Calculated properties

crystal	space group	theory	result
BaSO4	F-43m	r2SCAN	unit cell volume 387.4 Å³; number of atoms in the cell 24
H3SBr	R3m	HSE06+D3	unit cell volume (hexagonal axes) 236.9 Å³; number of formula units Z 3
cubic Er3 Ge13 Ru4	Pm-3n	r2SCAN	volume of the conventional unit cell 718.4 Å³; number of formula units Z 2
cubic Co4 Mg1 Zr1	F-43m	PET-OMat-S (machine-learned potential)	unit cell volume 321.3 Å³; number of formula units Z 4
orthorhombic N3 Ta1 Ti1 V1	Imm2	PBEsol	unit-cell volume (Z = 2) 114.0 Å³
trigonal S2 Se4 Ta2 Zr1	P3m1	r²SCAN+D3(BJ)	conventional cell volume (9 atoms) 205.8 Å³
tetragonal Pa1 Pt2 Ru1	P4/mmm	r2SCAN	cell volume V (Z = 1) 68.60 Å³
monoclinic Fe1 Ru1 Ta6	C2/m	HSE06	cell volume 524.1 Å³; number of formula units Z 4
orthorhombic Al2 As1 Ga2 N2 P1	Fmm2	r²SCAN+SOC	cell volume (32 atoms) 498.3 Å³; volume per atom 15.57 Å³
trigonal C1 Nb2	P-3m1	MS1	volume of the unit cell 42.06 Å³; number of formula units Z 1
orthorhombic Be1 O4 P1 Rb1	Pna21	PBE0	conventional cell volume (28 atoms) 374.4 Å³
NaLa(CO3)2	Pmc21	PBE0	volume of the conventional unit cell (Z = 2) 260.8 Å³